tetragonal BiOI (P4/nmm) was studied in r²SCAN+rVV10, where its largest principal value of the lattice thermal conductivity tensor at room temperature from r²SCAN with van der Waals interactions equals 3.7 W/mK.